With MS-B86bl, we obtain for Cr2Te3 (space group R-3) a total magnetic moment per formula unit of 6.06 μB.

Calculations on Y24Al7OsO48 (space group Cm) with r2SCAN meta-GGA (remark: the magnetic order is undecided) yield a net moment per formula unit of 1.00 μB.

With r2SCAN+rVV10, we obtain for YP (space group F-43m) a total magnetic moment of 0.00 μB per formula unit.

Calculations on Fe3Co2 (space group I4/mmm) with revPBE yield a total magnetic moment per formula unit of 11.37 Bohr magnetons.